formula  symmetry  method  remark  optical dielectric constant  ionic contribution to the dielectric constant  optical index n  refractive index anisotropy (Δn)  reflectivity below the band gap  electronic polarizability volume [Å³ per formula unit]
monoclinic AuRbBr<sub>3</sub>  #12  r2SCAN and r2SCAN+rVV10  -  9.90  4.89  3.15  1.929  0.268  28.9
orthorhombic CrBiO<sub>4</sub>  #63  r2SCAN+U and HSE06  has imaginary modes  4.83  21.3  2.20  0.214  0.140  12.1